Computed values

At the r²SCAN level, Co$_2$LaAs$_2$ (I4/mmm, No. 139) shows a total magnetic moment of 2.02 μB/formula unit.
According to r²SCAN+rVV10, TlSbTeSe (R3m, No. 160) has a total spin moment of 0.00 μB per formula unit.
At the HSE level, InGa2O3N (Ima2) shows a net moment per formula unit of 0.00 μB.
At the r²SCAN level, IrLiB (Fddd, No. 70) shows a net magnetic moment of 0.00 μB/formula unit.
At the PBE0 level, YCeAg$_2$Se$_4$ (C2/m, No. 12) (remark: another spin order may be lower) shows a magnetic moment per formula unit of 1.00 μB.
At the HSE level, Ag2Cr3S6Te (P-62m) (remark: another spin order may be lower) shows a net magnetic moment of 4.00 μB per formula unit.
According to r²SCAN, Ir$_2$MgB$_2$ (I4/mmm, No. 139) has a total spin moment per formula unit of 0.00 μB.
At the r²SCAN level, Pd$_2$LuBaP$_2$ (P6$_3$/mmc, No. 194) shows a net moment m per formula unit of 0.00 μ_B.
According to r²SCAN, SrOsO3 (Pnma) has a total spin moment per formula unit of 2.0 μB.
According to r²SCAN, Al$_4$IrNi$_2$Co (R$\bar{3}$m, No. 166) has a total magnetic moment of 2.0 μB/formula unit.
According to r²SCAN+rVV10, CdZn2Sn3N6 (C222) has a total magnetic moment per formula unit of 0.00 μB.
According to r²SCAN, MoThB$_4$ (Cmmm, No. 65) has a total magnetic moment of 0.33 μB/formula unit.
According to r²SCAN, WCr$_2$Al$_2$O$_{12}$ (P$\bar{1}$, No. 2) has a net moment of 0.00 μB/formula unit.
According to r²SCAN, Ni$_7$Pd$_3$Fe$_2$ (Cmmm, No. 65) (remark: another spin order may be lower) has a total magnetic moment of 12.79 μB per formula unit.
At the PBE+U level, MnInZnO$_4$ (Imma, No. 74) shows a magnetic moment of 0.00 μB/formula unit.
According to r²SCAN+rVV10, Ti$_2$Cs$_3$Cl$_9$ (P6$_3$/mmc, No. 194) has a net moment of 0.00 μB/formula unit.
At the r²SCAN+U level, TlCuSeO$_5$H (P2$_1$/m, No. 11) shows a net moment of 0.00 μB/formula unit.
At the r²SCAN level, half-Heusler BiNiGd shows a total magnetic moment of 0.00 μB/formula unit.
At the r²SCAN level, Lu$_2$PI (R$\bar{3}$m, No. 166) shows a magnetic moment of 0.00 μB per formula unit.
According to r²SCAN, PbVNi$_2$ (Pmm2, No. 25) has a net moment per formula unit of 0.00 μB.
At the r²SCAN level, Zn$_3$Cr$_2$V$_4$C$_3$ (C2/c, No. 15) shows a net moment of 0.00 μB/formula unit.
At the r²SCAN level, type-I clathrate Zn$_3$Ba$_4$Ge$_{20}$ shows a magnetic moment per formula unit of 0.00 μB.
At the r²SCAN+rVV10 level, In$_2$Mg$_2$Te$_5$ (P$\bar{3}$m1, No. 164) shows a total magnetic moment per formula unit of 0.00 μB.
At the HSE level, CaTh(PO$_4$)$_2$ (calcium thorium phosphate) (Pnma, No. 62) shows a total spin moment of 0.00 μB/formula unit.